First-principles data

## monoclinic GaS<sub>8</sub>Ti<sub>5</sub> (Cm)
r²SCAN results
energy above hull (E<sub>hull</sub>): 71 meV atom⁻¹
cohesive energy of the solid: 5.02 eV per atom
density of states at the Fermi level: 0.40 per eV per atom
unrenormalised electronic heat capacity coefficient: 13.3 mJ/(mol K²)
ρ: 3.56 g/cm3

## monoclinic Al<sub>2</sub>Br<sub>8</sub>Ge (C2/m)
r²SCAN+rVV10 results
C<sub>v</sub>(50 K): 139 J/(mol K)
C<sub>v</sub>(100 K): 198 J/(mol K)
C<sub>v</sub>(200 K): 242 J/(mol K)
C<sub>v</sub>(298 K): 257 J/(mol K)
C<sub>v</sub>(600 K): 270 J/(mol K)
C<sub>v</sub>(1000 K): 273 J/(mol K)

## monoclinic CoSiY<sub>2</sub> (P2<sub>1</sub>/m)
r²SCAN results
energy above hull (E<sub>hull</sub>): 88 meV atom⁻¹
cohesive energy of the solid: 4.89 eV per atom
density of states at the Fermi level: 0.49 per eV per atom
unrenormalised electronic heat capacity coefficient: 4.68 mJ/(mol K²)
ρ: 5.10 g/cm3

## hexagonal Be<sub>15</sub>LiPd<sub>2</sub> (P-6m2)
r²SCAN, quasi-harmonic to first order, at constant pressure, with the electrons' part, if any results
r2SCAN isobaric heat capacity at 300 K: 317 J/(mol K)

## La2Rh5Ga2Sn (P4/mbm)
r²SCAN results
energy above hull (E<sub>hull</sub>): 52 meV atom⁻¹
cohesive energy of the solid: 5.19 eV per atom
density of states at the Fermi level: 0.29 per eV per atom
unrenormalised electronic heat capacity coefficient: 6.9 mJ/(mol K²)
ρ: 9.64 g/cm3
heat of formation with spin-orbit effects included: -0.789 eV per atom

## rhombohedral Ag<sub>2</sub>AlGaY<sub>4</sub> (R-3m)
r²SCAN results
energy above hull (E<sub>hull</sub>): 16 meV atom⁻¹
cohesive energy of the solid: 4.04 eV per atom
density of states at the Fermi level: 0.58 per eV per atom
unrenormalised electronic heat capacity coefficient: 10.96 mJ/(mol K²)
ρ: 5.84 g/cm3

## Ca6Ni2Bi (Immm)
r²SCAN results
energy above hull (E<sub>hull</sub>): 64 meV atom⁻¹
cohesive energy of the solid: 2.98 eV per atom
density of states at the Fermi level: 0.50 per eV per atom
unrenormalised electronic heat capacity coefficient: 10.62 mJ/(mol K²)
ρ: 3.64 g/cm3
heat of formation with spin-orbit effects included: -0.295 eV per atom

## Mg2SeS (P-4m2)
r²SCAN, harmonic, at constant volume results
harmonic vibrational heat capacity at 298 K calculated with r2SCAN: 89.6 J/(mol K)

## monoclinic AlGa<sub>2</sub>Mg<sub>6</sub> (C2/m)
r²SCAN results
energy above hull (E<sub>hull</sub>): 77 meV atom⁻¹
cohesive energy of the solid: 2.21 eV per atom
density of states at the Fermi level: 0.36 per eV per atom
unrenormalised electronic heat capacity coefficient: 7.65 mJ/(mol K²)
ρ: 2.91 g/cm3

## Al<sub>3</sub>Mn<sub>4</sub>, (001) film, about 10 Å thick ({100} on the underlying cubic axes), with Ga for the outermost Al
PBEsol+DMFT results
electronic specific heat coefficient: 36.785 mJ/(mol K²)

## cubic BaNbO<sub>3</sub>, -1% biaxial strain in the (110) plane
PBEsol+DMFT results
electronic specific heat coefficient: 4.410 mJ/(mol K²)

## hexagonal Al<sub>3</sub>CoY<sub>3</sub>Zn<sub>2</sub> (P-62m)
PBEsol+DMFT results
electronic specific heat coefficient: 24.642 mJ/(mol K²)

## TiNbMn (Imma)
r²SCAN results
energy above hull (E<sub>hull</sub>): 141 meV atom⁻¹
cohesive energy of the solid: 4.72 eV per atom
density of states at the Fermi level: 0.61 per eV per atom
unrenormalised electronic heat capacity coefficient: 4.32 mJ/(mol K²)
ρ: 6.66 g/cm3

## tetragonal Al<sub>2</sub>As<sub>3</sub>B (I-4m2)
GGA-PBEsol results
lowest ω<sub>opt</sub>(Γ) (< 0 if imaginary): 80.51 cm^-1
average linear CTE at 300 K: 4.524 ×10⁻⁶ K⁻¹
Grüneisen coefficient at a temperature of 300 K: 0.650
isobaric heat capacity at 300 K: 126.96 J/(mol K)
entropy at 298.15 K: 147.90 J/(mol K)

## cubic EuRuSn<sub>3</sub> (Pm-3n)
r²SCAN results
energy above hull (E<sub>hull</sub>): 0.0 meV atom⁻¹
cohesive energy of the solid: 4.13 eV per atom
density of states at the Fermi level: 0.49 per eV per atom
unrenormalised electronic heat capacity coefficient: 5.80 mJ/(mol K²)
ρ: 8.66 g/cm3
heat of formation with spin-orbit effects included: -0.481 eV per atom

## orthorhombic CoLaSn<sub>2</sub> (Cmcm)
r²SCAN results
energy above hull (E<sub>hull</sub>): 86 meV atom⁻¹
cohesive energy of the solid: 4.25 eV per atom
density of states at the Fermi level: 0.41 per eV per atom
unrenormalised electronic heat capacity coefficient: 3.84 mJ/(mol K²)
ρ: 7.71 g/cm3
heat of formation with spin-orbit effects included: -0.461 eV per atom

## orthorhombic Co<sub>2</sub>Mo<sub>3</sub>Pt<sub>3</sub> (Pmm2)
PBEsol+DMFT results
electronic specific heat coefficient: 46.536 mJ/(mol K²)

## monoclinic Hf<sub>4</sub>O<sub>4</sub>Ti<sub>3</sub>Zr (Cm)
PBEsol+DMFT results
electronic specific heat coefficient: 9.00 mJ/(mol K²)

## La6RhBi2 (P-62m)
r²SCAN+rVV10 results
energy above hull (E<sub>hull</sub>): 41 meV atom⁻¹
cohesive energy of the solid: 4.81 eV per atom
density of states at the Fermi level: 0.83 per eV per atom
unrenormalised electronic heat capacity coefficient: 17.73 mJ/(mol K²)
ρ: 7.82 g/cm3
heat of formation with spin-orbit effects included: -0.771 eV per atom

## orthorhombic Pd<sub>6</sub>Zn<sub>5</sub> (Immm)
r²SCAN results
energy above hull (E<sub>hull</sub>): 46 meV atom⁻¹
cohesive energy of the solid: 3.42 eV per atom
density of states at the Fermi level: 0.20 per eV per atom
unrenormalised electronic heat capacity coefficient: 5.3 mJ/(mol K²)
ρ: 10.02 g/cm3

## hexagonal Ni<sub>6</sub>PSn<sub>2</sub> (P-62m)
r²SCAN results
energy above hull (E<sub>hull</sub>): 73 meV atom⁻¹
cohesive energy of the solid: 4.45 eV per atom
density of states at the Fermi level: 0.24 per eV per atom
unrenormalised electronic heat capacity coefficient: 5.04 mJ/(mol K²)
ρ: 8.76 g/cm3
heat of formation with spin-orbit effects included: -0.248 eV per atom

## orthorhombic Ga<sub>5</sub>SnZn<sub>2</sub> (Immm)
r²SCAN results
energy above hull (E<sub>hull</sub>): 126 meV atom⁻¹
cohesive energy of the solid: 2.42 eV per atom
density of states at the Fermi level: 0.35 per eV per atom
unrenormalised electronic heat capacity coefficient: 6.56 mJ/(mol K²)
ρ: 6.71 g/cm3
heat of formation with spin-orbit effects included: 0.127 eV per atom

## tetragonal AlGa<sub>2</sub>Sc<sub>5</sub> (I4/mcm)
r²SCAN results
energy above hull (E<sub>hull</sub>): 33 meV atom⁻¹
cohesive energy of the solid: 4.19 eV per atom
density of states at the Fermi level: 0.74 per eV per atom
unrenormalised electronic heat capacity coefficient: 14.00 mJ/(mol K²)
ρ: 3.82 g/cm3

## monoclinic Ga<sub>2</sub>Ni<sub>8</sub>Sb (C2/m)
r²SCAN results
energy above hull (E<sub>hull</sub>): 70 meV atom⁻¹
cohesive energy of the solid: 4.31 eV per atom
density of states at the Fermi level: 0.81 per eV per atom
unrenormalised electronic heat capacity coefficient: 20.9 mJ/(mol K²)
ρ: 9.39 g/cm3
heat of formation with spin-orbit effects included: -0.178 eV per atom